Simulation summary

GGA-PBEsol run on GaCu2Sr (R-3m) finished: cell volume (hexagonal axes, Z = 3) = 245.9 Å³, volume per atom = 20.49 Å³
GGA-PBE run on SnC (P63mc) finished: volume of the conventional unit cell (12 atoms) = 196.9 Å³, volume per atom = 16.41 Å³
GGA-PBEsol run on NiCuIn (Imma) finished: unit-cell volume = 194.1 Å³, number of atoms in the cell = 12
DFT-LDA run on Sn2MgO4 (C2/m) finished: cell volume V (28 atoms) = 363.3 Å³
DFT-LDA run on Al2Co3Ir3 (P-6m2) (remark: doubtful) finished: conventional cell volume (Z = 1) = 98.79 Å³
r²SCAN run on Ga8Pt3Np3 (Immm) finished: unit-cell volume = 518.8 Å³, number of atoms in the cell = 28
r²SCAN+rVV10 run on ZnCsAs (C2/m) finished: conventional cell volume = 384.0 Å³, number of formula units Z = 4
GGA-PBEsol run on Cu5Al4 (I4/mmm) finished: unit cell volume (Z = 2) = 231.9 Å³
r²SCAN+rVV10 run on InNa2CsBr6 (R3) finished: cell volume V (hexagonal axes, Z = 3) = 978.6 Å³
OFR2 run on TiCrSi3C5 (P3m1) finished: volume of the unit cell (Z = 1) = 111.3 Å³
GGA-PBE run on In2Au3PtDy2 (Pn-3m) finished: volume of the unit cell = 335.8 Å³, number of formula units Z = 2
r²SCAN+U run on FeZrCl6 (C2/c) finished: conventional cell volume = 866.6 Å³, number of atoms in the cell = 32, volume per atom = 27.08 Å³
r²SCAN+rVV10 run on NiLaSr2 (P4mm) finished: conventional cell volume = 139.0 Å³, number of atoms in the cell = 4, volume per atom = 34.76 Å³
r²SCAN run on CaLaAuSi3 (Fmmm) finished: unit cell volume = 1049 Å³, number of formula units Z = 8
r²SCAN+U run on Mg4CuO5 (I4/mmm) finished: conventional cell volume = 186.6 Å³, number of formula units Z = 2
PET-MAD-S 1.6 (machine-learned potential) run on ZnCu2GeSeS2Te (Cm) finished: cell volume (16 atoms) = 341.8 Å³, volume per atom = 21.36 Å³
GGA-PBEsol run on HfTiAl (P63/mmc) finished: volume of the conventional unit cell (Z = 2) = 107.0 Å³, volume per atom = 17.83 Å³
r²SCAN+rVV10 run on Li2Cu2HfTe4 (C2/m) finished: unit cell volume (Z = 2) = 422.8 Å³
r²SCAN run on Zn12Mg3CaS16 (I-43m) finished: conventional cell volume (Z = 2) = 1327 Å³
r²SCAN+D3(BJ)+SOC run on pyrochlore lutetium titanate finished: cell volume = 991.0 Å³, number of atoms in the cell = 88
optB86b-vdW run on CuSr2O4 (I4/mmm) finished: unit-cell volume = 183.8 Å³, number of atoms in the cell = 14, volume per atom = 13.13 Å³
r²SCAN run on CdPbNa2Cl6 (R3) finished: cell volume (hexagonal axes) = 798.0 Å³, number of atoms in the cell = 30
r²SCAN run on AlCoHf (P-62m) finished: cell volume V = 138.0 Å³, number of atoms in the cell = 9, volume per atom = 15.33 Å³
r²SCAN run on PdCuSnBi (P3m1) finished: cell volume V = 83.05 Å³, number of formula units Z = 1
N12 run on AlNiRh (Fmmm) (remark: doubtful: it relaxed to a cell whose proportions differ from the given one's by over 8%) finished: volume of the conventional unit cell (24 atoms) = 339.7 Å³
LAK run on TiPbSe3 (P4mm) finished: cell volume = 151.5 Å³, number of formula units Z = 1
GGA-PBE run on Sn4Ag3Au2Co3 (P2/m) finished: conventional cell volume (Z = 1) = 211.8 Å³
r²SCAN run on BiBa2F (I4/mmm) finished: unit-cell volume (16 atoms) = 545.9 Å³
GFN1-xTB (tight binding) run on Al4As3P (P-43m) finished: unit-cell volume = 172.3 Å³, number of atoms in the cell = 8
DFT-LDA run on Ti2PbBaO6 (Fm-3m) finished: volume of the conventional unit cell = 481.3 Å³, number of formula units Z = 4
r²SCAN+rVV10 run on Ga2NiSe4 (P-3m1) finished: volume of the conventional unit cell (7 atoms) = 157.6 Å³, volume per atom = 22.51 Å³
r²SCAN run on RuZr2HfN4 (I4/mmm) finished: unit-cell volume (Z = 2) = 184.1 Å³